{"formula": "TiCu₅", "sg": "F4̄3m", "xc": "BEEF-vdW", "unit cell volume (24 atoms) [Å³]": 318.2, "volume per atom [Å³]": 13.26}